First-principles data

According to MACE-MPA-0 (machine-learned potential), Mg2Cu2SiGeO8 (space group Imm2) has a conventional cell volume of 287.0 Å³, a number of formula units Z of 2 and a volume per atom of 10.25 Å³.
According to r2SCAN+rVV10, Ag2SnTe3 (space group P-3m1) has a unit cell volume (6 atoms) of 182.0 Å³.